Calculated properties

Compound	Symmetry	System	Functional	Remark	Result
Ti4GeSiC2	P-6m2	-	r2SCAN	-	L* 75; a* value 0.00; colour coordinate b* 1; C* value in CIELAB color space 1
NbW2Mo3	Cmmm	-	r2SCAN	-	real part of the dielectric function at 633 nm -0.50; Im(ε) at 633 nm 29
P-3m1 Ge2As2Te5(0001) on Pca21 HfO2(100)	-	-	r2SCAN+rVV10 with HSE06 band edges	-	valence band step from HfO2 to Ge2As2Te5 3.47 eV; conduction band step from HfO2 to Ge2As2Te5 -2.12 eV
P63/mmc C(0001) on R-3 CaPtF6(01-12)	-	-	r2SCAN+rVV10 with HSE06 band edges	this method failed a lab check: a barrier's change between two metals on one substrate	ΦBn 0.661 eV; ΦBp 3.99 eV
AuTa2S6	C2/m	-	r2SCAN+rVV10	-	average QTAIM atomic volume of Au 19.8 Å³; average QTAIM atomic volume of Ta 11.8 Å³; average QTAIM atomic volume of S 22.6 Å³
SrPdAgGa2	I-4m2	-	r2SCAN	-	real part of the dielectric function at 633 nm -9.4; Im(ε) at 633 nm 12
half-Heusler HfIrSb	-	-	r2SCAN	-	high-frequency dielectric constant 14.3; ε_ion 5.78; real part of the refractive index 3.78; birefringence δ 0.000; normal-incidence reflectance below the band gap 0.338; optical polarizability 12.2 Å³ per formula unit
Mg3Ga12Al	P4/mmm	-	r2SCAN	-	volume 18 Å3/atom
Na3Tl3MnCl8	R-3m	-	HSE06	-	size of the largest magnetic moment inside any manganese atomic sphere 4.53 Bohr magnetons
BaMg	Cmcm	-	LDA	-	mean density of states in a window of roughly ±0.2 eV centred on EF 0.964 states/eV per atom; average Fermi velocity 3.000 10⁵ m/s
EuSi6 (0 0 1)	Cmcm	terminated by Si over Si and Si and, on the other side, terminated by Eu over Si	r2SCAN	-	average surface formation energy 0.92 J m-2; mean direction-averaged surface stress (tensile positive) 1.9 N/m
Cr2Ge2O7	C2/m	-	r2SCAN+U shifted to the HSE06 gap	-	refractive index in the long-wavelength limit 1.93; high-frequency dielectric constant 3.71; index of refraction at 589 nm 1.97; zero-frequency electronic birefringence Δn(0) 0.097; birefringence value (Δn) at λ = 589 nm 0.103; constringence 33
CsSmSiS4	P212121	missing cesium atom	DD-RSH-CAM	further charges may be stable; 4f levels left out	transition level ε(0/-) measured from the VBM 0.87 eV; transition level ε(0/-) measured down from the CBM 3.80 eV
ordered Sr0.5Ca0.5Se	P4/nmm	strontium interstitial	r2SCAN+rVV10 with HSE06 band edges	further charges may be stable	transition level ε(2+/+) measured from the VBM 2.87 eV; transition level ε(2+/+) measured down from the CBM 0.13 eV
Zr5Ge3	I4/mcm	-	r2SCAN	-	compression modulus 127 GPa
Cs6Ag2Br3Cl	C2/m	-	r2SCAN+rVV10	-	splitting of the top two valence bands 0.01 eV
Ga2SeO6	P42/mnm	-	r2SCAN shifted to the HSE06 gap	-	ordinary refractive index at 589 nm 2.03; index of refraction for c-polarized light (589 nm) 2.09
BaZnSi	Pmmm	-	r2SCAN	-	Ba 5p orbital occupancy per atom 6.0; occupied Ba 5p band centre relative to EF -13.61 eV; Zn 3d orbital occupancy per atom 10; occupied Zn 3d band centre relative to EF -7.20 eV; Si 3p orbital occupancy per atom 3.9; occupied Si 3p band centre relative to EF -2.03 eV
Hf7ZrO16	P1	-	r2SCAN	-	NLO coefficient d_powder 3.97 pm/V; maximum SHG coefficient d for parallel pump and harmonic polarizations 7.15 pm/V; Miller's rule coefficient Δ 0.076 pm/V
IrPd8Pt2	C2/m	-	r2SCAN	-	partial DOS of Ir 5d states at EF per eV and Ir atom 2.19; partial DOS of Pd 4d states at EF per eV and Pd atom 1.13; partial DOS of Pt 5d states at EF per eV and Pt atom 1.40
LaAg4	I4/mmm	-	r2SCAN	-	volumetric mass density 8.660 g/cc; avg. NN distance rNN 2.756 angstrom; a-axis lattice constant 6.637 angstrom; c 4.965 angstrom; mean Ag–neighbor distance (9 nearest neighbors) 3.011 angstrom
SrSc4Ag5	P4/mmm	-	r2SCAN	-	Sc 3d orbital occupancy per atom 1.9; occupied Sc 3d band centre relative to EF -1.71 eV; Ag 4d orbital occupancy per atom 9.8; occupied Ag 4d band centre relative to EF -5.27 eV
UAu2In	Fm-3m	(100) surface, ending in half a plane of Au over UIn	r2SCAN	-	isotropic surface stress f (tensile positive) 0.2 N/m
Zr3Fe4Ge4	Immm	-	r2SCAN	-	E_form -0.5 eV atom⁻¹